Q: What does CHGNet 0.3.0 (machine-learned potential) give for In2V2O3S3 in C2, monoclinic?
A: The unit cell volume is 354.9 Å³ and the number of formula units Z is 2.

Task: estimate the rev-vdW-DF2 result for VSn2TaTe5Se3 in Pm.
Answer: unit cell volume 328.0 Å³ and number of atoms in the cell 12

Task: estimate the r2SCAN result for Nb3Ni in Pm-3n, cubic.
Answer: unit cell volume (Z = 2) 130.1 Å³ and volume per atom 16.26 Å³

Task: estimate the PET-MAD-S 1.6 (machine-learned potential) result for ordered In0.75Ga0.25N in P-43m, cubic.
Answer: unit cell volume 115.5 Å³ and number of atoms in the cell 8

Q: What does r2SCAN give for LuPd4 in I4/m, tetragonal?
A: The unit cell volume (10 atoms) is 164.3 Å³ and the volume per atom is 16.43 Å³.

Q: What does PBEsol give for Pb2Cd2SnSe5 in R3m, rhombohedral?
A: The unit cell volume (hexagonal axes) is 763.6 Å³ and the number of formula units Z is 3.

Task: estimate the PBE0 result for KRhSe2 in R-3m.
Answer: unit cell volume (hexagonal axes, Z = 3) 272.7 Å³ and volume per atom 22.72 Å³

Task: estimate the r²SCAN+rVV10 result for Ca2Pd3 in Immm, orthorhombic.
Answer: unit cell volume (10 atoms) 206.4 Å³ and volume per atom 20.64 Å³